Simulation summary

Y2MgIr3Ga4 (space group P-4m2) by r2SCAN meta-GGA → interband ε2 (3 eV) 10, interband ε2 (5 eV) 7.5
chalcopyrite CuAlTe2 (102) surface, outermost layer CuAlTe2, subsurface CuAlTe2, from the bulk band edges by r2SCAN+rVV10 → surface electron affinity 3.27 eV
TaSn3S3Se5 (space group Pm) by r2SCAN+rVV10 → volume 25.0 Å³ per atom
Rb2K2CdP2 (11-20) surface (space group #166), 8.7 Å film by r2SCAN+D3(BJ) → surface energy 0.37 J/m²
Na2TbHoS4 (space group P2/m) by HSE06 hybrid DFT (remark: 4f levels left out) → calculated least direct gap 3.19 eV
antifluorite Na2Se by HSEsol → formation energy -1.18 eV per atom; vs expt.: formation enthalpy = -343.2 kJ/mol
zincblende CdS by r2SCAN meta-GGA → bulk over shear modulus 3.54, longitudinal sound speed 4.20 km/s, transverse sound speed 1.90 km/s, mean sound speed 2.14 km/s, Debye temperature 217 K, minimum lattice thermal conductivity 0.52 W/(m K); vs expt.: CdS (P63mc): longitudinal speed of sound = 4.5 km/s (single crystal, 300 K, piezoelectrically active mode); CdS (wurtzite, P63mc): transverse speed of sound = 1.84 km/s, Debye temperature = 219.32 K (from elastic constants)
Ba3LaRhO6 (space group #167) by r2SCAN meta-GGA → mean on site force constant (Ba) 103 N/m, mean on site force constant (La) 229 N/m, mean on site force constant (Rh) 390 N/m, mean on site force constant (O) 122 N/m
YGe2N3 (space group P6322) by r2SCAN meta-GGA → formation energy -0.70 eV per atom
LaTa3O9 (space group #11), hole-type charge carriers by HSE06 with spin–orbit coupling → Seebeck coefficient at 900 K (doping 1e+18 per cm³) 858 μV/K, Seebeck coefficient at 900 K (doping 1e+19 per cm³) 660 μV/K, Seebeck coefficient at 900 K (doping 1e+20 per cm³) 462 μV/K, Seebeck coefficient at 900 K (doping 1e+21 per cm³) 265 μV/K
Mg2SeTe (space group I-42d), +1.5% biaxial strain in the (100) plane, other dimensions held by HSE03 → calculated band gap 2.90 eV
Sc3RuAg2, (110) film, about 9 Å thick (on the ordered crystal's own axes), with Cu for the outermost Ag by HSE06 hybrid DFT → density of states within about 0.2 eV of the Fermi level 0.590 states/eV per atom
RhPSe (space group P213), Rh vacancy by r2SCAN with HSE06 band edges (remark: further charges may be stable) → emission width at 300 K (hole capture at charge -1) 0.20 eV
LuB2C2 (space group #140) by LAK → density of states within about 0.2 eV of the Fermi level 0.150 states/eV per atom
Sr3LaPt8 (space group #160) by r2SCAN meta-GGA → wavelength (dip in reflectance) 460 nm, reflectance (dip in reflectance) 44 %
In2TeSe (space group R-3m), (11-20) surface, 8.5 Å film by HSE06 hybrid DFT (remark: doubtful) → work function 4.31 eV
Zr2TlIn (space group #123) by r2SCAN meta-GGA → magnetic moment 0.00 μB per atom
Au2TlP (space group I-42d) by r2SCAN+rVV10 → hole mass (in the ab plane) 0.49 m_e, hole mass (along c) 4.7 m_e
V4MnRu5 (space group P4/mmm), 99Ru Mössbauer spectrum by r2SCAN meta-GGA → mean isomer shift against Ru metal 0.03 mm/s
Ba2AgAu4Sn3 (space group #115) by r2SCAN meta-GGA → electrons per atom (filled shells, Sn 5s) 1.7, band centre from the Fermi level (filled shells, Sn 5s) -7.33 eV, electrons per atom (filled shells, Sn 5p) 3.3, band centre from the Fermi level (filled shells, Sn 5p) -2.70 eV
LiBiSe2 (space group #166) by r2SCAN meta-GGA → field gradient Vzz (Li) 0.013 ×10²¹ V/m², field gradient's asymmetry (Li) 0.00, quadrupole coupling size (Li) 0.012 MHz, highest NQR line (Li) 0.006 MHz, field gradient Vzz (Bi) 3.30 ×10²¹ V/m², field gradient's asymmetry (Bi) 0.00
KMgP3O9 (space group #188) by r2SCAN meta-GGA → formation energy -2.55 eV per atom
RbTlBiBr6 (space group #149) by r2SCAN+rVV10 → formation energy -0.99 eV per atom
SrAlSiN3 (space group #4) by r2SCAN meta-GGA → gap slope with pressure -0.7 meV/GPa, calculated gap slope with log volume 0.12 eV, calculated least direct gap slope with log volume -1.43 eV, hydrostatic bulk modulus 172 GPa